Simulation summary

Crystal & Space group & Functional & Convex hull distance ΔE_hull [meV/atom] & Atomization energy per atom [eV/atom] & DOS at the Fermi level [per eV per atom] & γ_bare [mJ/(mol K²)] & Density [g/cm^3] & Heat of formation with spin-orbit effects included [eV/atom] \\
\hline
monoclinic Sr₂Pd₆GeSb & #12 & r2SCAN meta-GGA & 58 & 4.11 & 0.42 & 9.8 & 7.68 & -0.647 \\
orthorhombic PdAu₁₄In & #38 & r2SCAN meta-GGA & 10 & 3.47 & 0.29 & 11.0 & 17.62 & -0.069 \\
Ce5ThS6 & C2/m & r2SCAN meta-GGA & 6 & 5.92 & 0.80 & 22.7 & 6.45 & -2.286 \\
Sr2Ag3AuIn4 & P-4m2 & r2SCAN meta-GGA & 43 & 2.92 & 0.44 & 10.5 & 7.57 & -0.405 \\